With r²SCAN, we obtain for ZnNdPO (space group No. 166) a strongest Raman line of 77 cm-1, a strongest Raman line percent of area of 25, a strongest Raman line efficiency of 540 ×10⁻⁹ per cm per sr, a total Raman efficiency of 2100 ×10⁻⁹ per cm per sr and a mean electronic permittivity of 7.84. Calculations on AlInZnTe<sub>2</sub>Se<sub>2</sub> (space group No. 1) with r2SCAN+rVV10 and r2SCAN yield a strongest Raman line of 120 cm-1, a strongest Raman line percent of area of 53, a strongest Raman line efficiency of 6400 ×10⁻⁹ per cm per sr, a total Raman efficiency of 12000 ×10⁻⁹ per cm per sr and a mean electronic permittivity of 7.31.